DFT-r2SCAN run on La3Cu2In9 [#71] finished: Bader volume averaged over La sites = 25.0 Å3, Bader volume averaged over Cu sites = 18.5 Å3, Bader volume averaged over In sites = 26.1 Å3
r2SCAN+rVV10 run on CsRbPdCl4 [#47] finished: Bader volume averaged over Cs sites = 36.5 Å3, Bader volume averaged over Rb sites = 27.1 Å3, Bader volume averaged over Pd sites = 22.9 Å3, Bader volume averaged over Cl sites = 31.7 Å3
DFT-r2SCAN run on Hf3N [#167] finished: Bader volume averaged over Hf sites = 19.2 Å3, Bader volume averaged over N sites = 11.6 Å3
DFT-r2SCAN run on Li4ZnH6 [#9] finished: Bader volume averaged over Li sites = 3.8 Å3, Bader volume averaged over Zn sites = 15.9 Å3, Bader volume averaged over H sites = 13.3 Å3
DFT-r2SCAN run on BaMgPdGe2 [I-4m2] finished: Bader volume averaged over Ba sites = 25.7 Å3, Bader volume averaged over Mg sites = 6.8 Å3, Bader volume averaged over Pd sites = 24.4 Å3, Bader volume averaged over Ge sites = 27.6 Å3
r2SCAN+rVV10 run on C16H16N6O8 [#5] finished: Bader volume averaged over C sites = 9.2 Å3, Bader volume averaged over H sites = 4.7 Å3, Bader volume averaged over O sites = 16.2 Å3, Bader volume averaged over N sites = 11.1 Å3
DFT-r2SCAN run on Cu2CdO4 [#141] finished: Bader volume averaged over Cu sites = 9.2 Å3, Bader volume averaged over Cd sites = 16.5 Å3, Bader volume averaged over O sites = 12.7 Å3
r2SCAN+rVV10 run on CsK2SbI6 [#146] finished: Bader volume averaged over Cs sites = 41.1 Å3, Bader volume averaged over K sites = 23.1 Å3, Bader volume averaged over Sb sites = 23.5 Å3, Bader volume averaged over I sites = 57.3 Å3